Calculated properties

compound & space group & theory & result \\
\hline
HfPdCuGa & F-43m & r2SCAN+SOC & cell volume V 246.4 Å³; number of atoms in the cell 16 \\
HgMgS2 & Cm, #8 & PET-OMAD-S (machine-learned potential) & cell volume V 572.4 Å³; number of formula units Z 6; volume per atom 23.85 Å³ \\
Sc3C & R-3c, #167 & DFT-r2SCAN & cell volume V (hexagonal axes) 462.2 Å³; number of formula units Z 6 \\
LaAgMo2O8 & I-4 & DFT-HSE06 & cell volume V (Z = 2) 339.9 Å³ \\
Hf2Ge & I4/mcm, #140 & MACE-MPA-0 (machine-learned potential) & cell volume V 232.3 Å³; number of formula units Z 4 \\
LaNi & Cmcm, #63 & AM05 & cell volume V (8 atoms) 173.9 Å³; volume per atom 21.74 Å³ \\
calcite-type ScBO3 & R-3c & DFT-HSE06 & cell volume V (hexagonal axes, Z = 6) 300.3 Å³; volume per atom 10.01 Å³ \\
AgSb2Se3Br & P21/m & DFT-r2SCAN & cell volume V (Z = 2) 398.4 Å³ \\